We ran HSE06 hybrid DFT on a vacancy on the boron sublattice (V_{B}) in dicalcium hexaborate [P21/c] (atomic position 4e: 0.2, 0.24, 0.31) (remark: further charges may be stable) and found that its charge-state transition level (3-/1-) referenced to the VBM is 3.02 eV and its charge-state transition level (3-/1-) under the CBM is 4.50 eV.

When Mo on As's site in CaMg(AsO4)F [C2/c] is calculated with HSE06 hybrid DFT, the charge-state transition level (0/1+) referenced to the VBM is 4.45 eV, the charge-state transition level (0/1+) under the CBM is 1.87 eV and the charge-state transition level (1-/0) referenced to the VBM is 5.91 eV.

We ran r2SCAN+rVV10 with HSE06 band edges on a selenium antisite on the indium site (Se_{In}) in BaIn2Se4 [Fddd] (Wyck. 32h, x/a = 0.09, y/b = 0.3, z/c = 0.25) (remark: further charges may be stable) and found that its charge-state transition level (2+/3+) referenced to the VBM is 0.14 eV, its charge-state transition level (2+/3+) under the CBM is 2.53 eV, its charge-state transition level (1+/2+) referenced to the VBM is 0.15 eV, its charge-state transition level (1+/2+) under the CBM is 2.52 eV, its charge-state transition level (0/1+) referenced to the VBM is 1.02 eV and its charge-state transition level (0/1+) under the CBM is 1.65 eV.

When a vacancy on the sulfur sublattice (V_{S}) in ordered CdSe0.25S0.75 [Pmn21] (site multiplicity 4, Wyckoff letter b, coordinates 0.25, 0.33, 0.11) is calculated with r2SCAN+rVV10 with HSE06 band edges (remark: further charges may be stable), the charge-state transition level (0/2+) referenced to the VBM is 0.99 eV and the charge-state transition level (0/2+) under the CBM is 1.06 eV.

When a zinc antisite on the nitrogen site (Zn_{N}) in Ca2N2Zn [I4/mmm] is calculated with r2SCAN with HSE06 band edges (remark: further charges may be stable), the charge-state transition level (1+/3+) referenced to the VBM is 0.44 eV, the charge-state transition level (1+/3+) under the CBM is 1.21 eV, the charge-state transition level (0/1+) referenced to the VBM is 1.19 eV and the charge-state transition level (0/1+) under the CBM is 0.46 eV.

We ran r2SCAN with HSE06 band edges on an oxygen self-interstitial (O_{i}) in Al2O5Si [Pnnm] and found that its charge-state transition level (2-/1-) referenced to the VBM is 3.91 eV and its charge-state transition level (2-/1-) under the CBM is 2.91 eV.

We ran HSE06 hybrid DFT on selenium-site fluorine (F_{Se}) in CaCdSe4Sn2 [P2/m] (2n position, fractional coordinates 0.25, 0.5, 0.24) and found that its charge-state transition level (0/1+) referenced to the VBM is 0.27 eV and its charge-state transition level (0/1+) under the CBM is 0.00 eV.

When a vacancy on the boron sublattice (V_{B}) in BCa3O3Sb [P63/mmc] is calculated with HSE06 hybrid DFT, the charge-state transition level (3-/2-) referenced to the VBM is 0.97 eV and the charge-state transition level (3-/2-) under the CBM is 1.93 eV.

When interstitial Ga in CaGa2Se4 [Fddd] is calculated with r2SCAN with HSE06 band edges (remark: further charges may be stable), the charge-state transition level (1+/3+) referenced to the VBM is 0.35 eV and the charge-state transition level (1+/3+) under the CBM is 2.68 eV.

When Cl on C's site next to Sc on Si's site in 4H-SiC [P63mc] is calculated with HSE06 hybrid DFT, the charge-state transition level (1+/2+) referenced to the VBM is 2.21 eV, the charge-state transition level (1+/2+) under the CBM is 0.93 eV, the charge-state transition level (0/1+) referenced to the VBM is 2.65 eV, the charge-state transition level (0/1+) under the CBM is 0.49 eV, the charge-state transition level (1-/0) referenced to the VBM is 2.95 eV and the charge-state transition level (1-/0) under the CBM is 0.19 eV.

When oxygen-site chlorine (Cl_{O}) in BrHK2O [P21/m] is calculated with r2SCAN with HSE06 band edges, the charge-state transition level (0/1+) referenced to the VBM is 3.40 eV, the charge-state transition level (0/1+) under the CBM is 1.77 eV, the charge-state transition level (1-/0) referenced to the VBM is 3.69 eV and the charge-state transition level (1-/0) under the CBM is 1.48 eV.

We ran r2SCAN with HSE06 band edges on a hydrogen interstitial (H_{i}) in N3Sr2V [C2/c] and found that its charge-state transition level (1-/1+) referenced to the VBM is 2.05 eV and its charge-state transition level (1-/1+) under the CBM is 0.49 eV.

When a vacancy–indium defect pair (V_{Zn}–In_{Zn}) in wurtzite zinc(II) oxide is calculated with HSE06 hybrid DFT, the charge-state transition level (0/1+) referenced to the VBM is 0.42 eV, the charge-state transition level (0/1+) under the CBM is 2.11 eV, the charge-state transition level (1-/0) referenced to the VBM is 0.80 eV and the charge-state transition level (1-/0) under the CBM is 1.73 eV.

When a hydrogen interstitial (H_{i}) in ordered Ga0.75Al0.25N [Cm] is calculated with HSE06 hybrid DFT, the charge-state transition level (1-/1+) referenced to the VBM is 2.84 eV and the charge-state transition level (1-/1+) under the CBM is 0.89 eV.

We ran HSE06 hybrid DFT on interstitial H in SnS2 [Fd-3m] and found that its charge-state transition level (0/1+) referenced to the VBM is 2.03 eV and its charge-state transition level (0/1+) under the CBM is 0.04 eV.

When fluorine-site oxygen (O_{F}) in F6NiSr [R-3m] is calculated with r2SCAN with HSE06 band edges, the charge-state transition level (0/1+) referenced to the VBM is 1.11 eV and the charge-state transition level (0/1+) under the CBM is 2.82 eV.

We ran r2SCAN with HSE06 band edges on indium-site phosphorus (P_{In}) in IGZO [R3m] (remark: further charges may be stable) and found that its charge-state transition level (1+/2+) referenced to the VBM is 2.90 eV, its charge-state transition level (1+/2+) under the CBM is 0.11 eV and its charge-state transition level (0/1+) under the CBM is 0.03 eV.

When tellurium-site fluorine (F_{Te}) in digallium pentatelluride [Cmc21] (4a (0, 0.14, 0.57)) is calculated with DD-RSH-CAM, the charge-state transition level (1-/1+) referenced to the VBM is 0.85 eV and the charge-state transition level (1-/1+) under the CBM is 0.43 eV.

We ran r2SCAN with HSE06 band edges on a calcium self-interstitial (Ca_{i}) in Al14Ca11O32 [C2] (remark: further charges may be stable; Its formation energy is below zero at every Fermi level, so either the crystal takes up this defect in bulk, or a competing phase that would limit it isn't listed) and found that its charge-state transition level (1+/2+) referenced to the VBM is 4.27 eV, its charge-state transition level (1+/2+) under the CBM is 0.63 eV, its charge-state transition level (0/1+) referenced to the VBM is 4.79 eV and its charge-state transition level (0/1+) under the CBM is 0.11 eV.

We ran HSE06 hybrid DFT on a vacancy on the nitrogen sublattice (V_{N}) in C17H17ClN2O3 [P-1] (2i site at (0.46, 0.76, 0.42)) and found that its charge-state transition level (0/1+) referenced to the VBM is 2.22 eV, its charge-state transition level (0/1+) under the CBM is 1.26 eV, its charge-state transition level (1-/0) referenced to the VBM is 2.61 eV and its charge-state transition level (1-/0) under the CBM is 0.87 eV.

We ran HSE06 hybrid DFT on copper-site magnesium (Mg_{Cu}) in Cu2HgSSe3Si [Cm] and found that its charge-state transition level (0/1+) referenced to the VBM is 1.08 eV and its charge-state transition level (0/1+) under the CBM is 0.00 eV.

When a vacancy on the antimony sublattice (V_{Sb}) in Ba2LaO6Sb [R-3] is calculated with r2SCAN with HSE06 band edges (remark: further charges may be stable), the charge-state transition level (3-/1-) referenced to the VBM is 2.38 eV, the charge-state transition level (3-/1-) under the CBM is 3.47 eV, the charge-state transition level (5-/3-) referenced to the VBM is 2.62 eV and the charge-state transition level (5-/3-) under the CBM is 3.24 eV.

When a fluorine–strontium defect pair (F_{i}–Sr_{Zr}) in m-zirconium oxide is calculated with PBE0 (remark: Sr_Zr–F_i(0) can rearrange into a lower defect; the host may rearrange around Sr_Zr–F_i(0); Sr_Zr–F_i(-1) can rearrange into a lower defect; the host may rearrange around Sr_Zr–F_i(-1); Sr_Zr–F_i can rearrange into a lower defect), the charge-state transition level (1-/0) referenced to the VBM is 1.08 eV.

We ran r2SCAN with HSE06 band edges on a copper interstitial (Cu_{i}) in palladium(II) sulfate [C2/c] (remark: further charges may be stable) and found that its charge-state transition level (0/1+) referenced to the VBM is 1.88 eV and its charge-state transition level (0/1+) under the CBM is 1.27 eV.